PBE0-1/3 predicts that SrZrAs2O8 (space group C2/m) has a conventional cell volume of 362.3 Å³ and a number of formula units Z of 2.
r²SCAN predicts that WNbLiO6 (space group R3) has a conventional cell volume (hexagonal axes) of 314.3 Å³ and a number of formula units Z of 3.
r²SCAN predicts that FeLa2MgO6 (space group C2/m) has a conventional cell volume (Z = 2) of 229.6 Å³ and a volume per atom of 11.48 Å³.
LAK predicts that MoNbCN (space group P-6m2) has a conventional cell volume (8 atoms) of 89.18 Å³.
PBEsol gives Pb5Mg2S5Se2 (space group Cm) a conventional cell volume (28 atoms) of 674.6 Å³.
revPBE gives V2CSi (space group R-3m) a conventional cell volume (hexagonal axes, 12 atoms) of 141.1 Å³ and a volume per atom of 11.75 Å³.
optB88-vdW gives Zn4TeSe3 (space group R3m) a conventional cell volume (hexagonal axes) of 593.0 Å³, a number of formula units Z of 3 and a volume per atom of 24.71 Å³.
r²SCAN+rVV10 gives CrSc3Na3Te8 (space group R-3m) a conventional cell volume (hexagonal axes) of 1316 Å³ and a number of atoms in the cell of 45.
LDA gives Ga4PAs3 (space group Amm2) a conventional cell volume of 344.9 Å³ and a number of formula units Z of 2.
r²SCAN+rVV10 gives C35H4 (space group P-1) a conventional cell volume of 646.6 Å³ and a number of formula units Z of 2.
r²SCAN+rVV10 predicts that ZnGeAsP (space group I212121) has a conventional cell volume (Z = 4) of 335.0 Å³.
PBEsol gives Ru3YSi2 (space group P6/mmm) a conventional cell volume (Z = 1) of 94.30 Å³ and a volume per atom of 15.72 Å³.